Simulation summary

With r2SCAN+rVV10, we obtain for CsHo3Te5 [Pnma] a volume of the conventional unit cell (Z = 4) of 1328 Å³ and a volume per atom of 36.88 Å³. With DFT-HSE06, we obtain for Rb2ReCl6 [Fm-3m] (remark: not the ground state) a volume of the conventional unit cell of 1064 Å³ and a number of atoms in the cell of 36. Calculations on Rh2CuAl [P4/mmm] with r2SCAN+rVV10 yield a volume of the conventional unit cell of 51.24 Å³ and a number of atoms in the cell of 4. With DFT-r2SCAN, we obtain for LuPd2CdSb2 [R3m] a volume of the conventional unit cell (hexagonal axes) of 404.3 Å³ and a number of formula units Z of 3. With BKS (force field), we obtain for SiO2 [Pna21] (remark: doubtful: it relaxed to a cell whose proportions differ from the given one's by over 8%) a volume of the conventional unit cell of 178.6 Å³ and a number of atoms in the cell of 12. Calculations on Cu5CoAl4 [P4/mmm] with DFT-PBEsol yield a volume of the conventional unit cell of 125.0 Å³, a number of atoms in the cell of 10 and a volume per atom of 12.50 Å³. Calculations on BaRhO3 [P6_3/mmc] with DFT-PBEsol yield a volume of the conventional unit cell of 141.2 Å³ and a number of formula units Z of 2. With r2SCAN+rVV10, we obtain for Cs2ThBr4Cl2 [C2/m] a volume of the conventional unit cell (18 atoms) of 659.7 Å³ and a volume per atom of 36.65 Å³. With r2SCAN+rVV10, we obtain for C7H8S [P2_1] a volume of the conventional unit cell (Z = 2) of 325.6 Å³. Calculations on cubic CsPbBr3 with DFT-r2SCAN yield a volume of the conventional unit cell (Z = 1) of 208.9 Å³. With DFT-PBE, we obtain for InSn [I-4m2] a volume of the conventional unit cell of 113.0 Å³ and a number of atoms in the cell of 4. Calculations on LiVS3 [P1] with DFT-r2SCAN yield a volume of the conventional unit cell (Z = 1) of 112.7 Å³ and a volume per atom of 22.53 Å³.